r2SCAN meta-GGA run on SrCaAlTaO6 [No. 146] finished: calculated VBM–CBM gap = 4.5 eV
HSE06 hybrid DFT run on In2Se3 [No. 167] finished: calculated lowest direct bandgap = 0.34 eV, calculated E_g^SOC = 0.08 eV, calculated SOC-corrected minimum direct gap = 0.27 eV; vs lab value: In2Se3 (phase not stated): smallest direct gap 1.42 eV (direct); In2Se3 (α): band gap 1.2 eV
r2SCAN meta-GGA run on BaCaPt2Ga4 [Amm2] finished: reflectance at 450 nm = 45 %, reflectance at 550 nm = 52 %, reflectance at 633 nm = 58 %, reflectance at 650 nm = 59 %
r2SCAN+U run on Cu2O(SeO4) [No. 15] finished: average Bader charge of Cu = 1.27 e, average Bader charge of Se = 2.99 e, average Bader charge of O = -1.11 e